DFT-PBEsol run on Ba2CaRuSb3 [P1], compare: mixture finished: volume in PBEsol = 31.65 Å³ per atom, formation energy in PBEsol = -0.795 eV per atom